With r2SCAN with HSE06 band edges, we obtain for a vacancy on the O sublattice (V$_{\mathrm{O}}$) in alpha-AlLi$_5$O$_4$ (direct coordinates 0.23 0.24 0.75, Wyckoff symbol 8c) (remark: further charges may be stable) a free-to-bound emission linewidth at 300 K (hole capture in charge state 0) of 0.73 eV.

With r2SCAN+SOC, we obtain for Ba$_2$O$_6$RuY (space group Fm$\bar{3}$m, no. 225) a MAE per unit volume of 0.10 MJ/m³ and an E$_{MAE}$ of 0.092 meV per magnetic atom.

Calculations on holes in SrSbF5 (space group Pbcm) with HSE06+SOC yield a thermopower at 600 K for a doping level of 1e+18 cm⁻³ of 728 μV/K, a thermopower at 600 K for a doping level of 1e+19 cm⁻³ of 530 μV/K, a thermopower at 600 K for a doping level of 1e+20 cm⁻³ of 333 μV/K and a thermopower at 600 K for a doping level of 1e+21 cm⁻³ of 152 μV/K.

Calculations on O$_6$Sb$_2$Zn (space group P4$_2$/mnm, no. 136) with r2SCAN meta-GGA yield a r2SCAN Boltzmann-transport lattice thermal conductivity κ$_l$ along the best-conducting direction at 300 K of 19.93 W/m·K.